With RPA@r²SCAN, we obtain for Pd3Al (Fm-3m) an E − E(Pm-3m) of 24.08 meV per atom.